According to r2SCAN, SrBi<sub>4</sub>S<sub>7</sub> (space group #8) has a powder d of 51.8 pm/V, a largest d with pump and harmonic polarised alike of 81.1 pm/V and a Miller ratio of 0.074 pm/V.

According to r2SCAN, NaCaAlF<sub>6</sub> (space group #150) has a powder d of 0.18 pm/V, a largest d with pump and harmonic polarised alike of 0.26 pm/V and a Miller ratio of 0.234 pm/V.

At the r2SCAN level, GaPSe<sub>3</sub>S (space group #1) shows a powder d of 38.0 pm/V, a largest d with pump and harmonic polarised alike of 64.0 pm/V and a Miller ratio of 0.248 pm/V.

According to r2SCAN, CdSiN<sub>2</sub> (space group #33) has a powder d of 3.38 pm/V, a largest d with pump and harmonic polarised alike of 5.73 pm/V and a Miller ratio of 0.044 pm/V.

According to r2SCAN, Ga<sub>2</sub>Te<sub>2</sub>Se (space group #9) has a powder d of 45.9 pm/V, a largest d with pump and harmonic polarised alike of 109 pm/V and a Miller ratio of 0.124 pm/V.

According to r2SCAN, YAgTeSe (space group #4) has a powder d of 26.1 pm/V, a largest d with pump and harmonic polarised alike of 51.5 pm/V and a Miller ratio of 0.052 pm/V.

According to r2SCAN, Na2Ca3Al2F14 (space group I213) has a powder d of 0.03 pm/V, a largest d with pump and harmonic polarised alike of 0.04 pm/V, a refractive index of 1.406 and a Miller ratio of 0.034 pm/V.

According to r2SCAN, CdZnSeS (space group R3m) has a powder d of 17.8 pm/V, a largest d with pump and harmonic polarised alike of 39.7 pm/V and a Miller ratio of 0.133 pm/V.

According to r2SCAN, RhPS (space group #198) has a powder d of 3.91 pm/V, a largest d with pump and harmonic polarised alike of 5.35 pm/V, a refractive index of 3.955 and a Miller ratio of 0.001 pm/V.

At the r2SCAN level, YNbRh<sub>2</sub>Bi<sub>2</sub> (space group #31) shows a powder d of 168 pm/V, a largest d with pump and harmonic polarised alike of 249 pm/V and a Miller ratio of 0.028 pm/V.

According to r2SCAN, Sb6O5F8 (space group P1) has a powder d of 2.90 pm/V, a largest d with pump and harmonic polarised alike of 5.09 pm/V and a Miller ratio of 0.220 pm/V.

According to r2SCAN, SnP<sub>2</sub>S<sub>6</sub> (space group #146) has a powder d of 18.6 pm/V, a largest d with pump and harmonic polarised alike of 25.4 pm/V and a Miller ratio of 0.131 pm/V.

According to r2SCAN, Tl<sub>3</sub>SbS<sub>3</sub> (space group #160) has a powder d of 14.6 pm/V, a largest d with pump and harmonic polarised alike of 29.8 pm/V and a Miller ratio of 0.028 pm/V.

According to r2SCAN, Mg<sub>2</sub>ZnS<sub>3</sub> (space group #9) has a powder d of 2.75 pm/V, a largest d with pump and harmonic polarised alike of 4.07 pm/V and a Miller ratio of 0.081 pm/V.